We ran DFT (PBEsol) on lithium indium telluride (LiInTe2) in P3m1, No. 156 and found that its unit cell volume is 128.0 Å³ and its number of formula units Z is 1.

We ran r²SCAN+D3(BJ) on ordered Hf0.75Zr0.25S2 in R-3m, No. 166 and found that its volume of the unit cell (hexagonal axes, 36 atoms) is 821.7 Å³ and its volume per atom is 22.83 Å³.

We ran DFT (PBE) on BaYCuTe3 in Cmcm and found that its unit-cell volume (24 atoms) is 759.8 Å³ and its volume per atom is 31.66 Å³.

We ran DFT (r2SCAN) on Au2HgSiTe4 in I-42m and found that its unit-cell volume (16 atoms) is 495.3 Å³.

When TiTa2N4 in C2/m, No. 12 is calculated with DFT (r2SCAN), the cell volume V is 157.9 Å³ and the number of formula units Z is 2.

When Cs3P2Br4Cl5 in P1, No. 1 is calculated with SevenNet-0 (machine-learned potential), the cell volume V is 515.7 Å³ and the number of atoms in the cell is 14.

When bismuth tungstate (Bi2WO6) in P2/c, No. 13 is calculated with DFT (r2SCAN), the unit cell volume is 506.9 Å³ and the number of formula units Z is 4.

When tantalum dioxyfluoride (TaO2F) in P4/mmm, No. 123 is calculated with DFT (PBE), the cell volume (Z = 1) is 62.09 Å³ and the volume per atom is 15.52 Å³.